DFT-r2SCAN run on Y4Cu3Ag [Pmmm] finished: unit-cell volume (Z = 1) = 172.6 Å³
DFT-PBE run on Cs3K4AsTe2 [P63/mmc] finished: cell volume = 995.0 Å³, number of formula units Z = 2
DFT-PBEsol run on ordered HgSe0.8Te0.2 [I-4m2, tetragonal] finished: cell volume (20 atoms) = 601.9 Å³, volume per atom = 30.09 Å³
PET-MAD-S 1.6 (machine-learned potential) run on MgTiAuPd [F-43m, cubic] finished: cell volume V = 263.1 Å³, number of atoms in the cell = 16, volume per atom = 16.45 Å³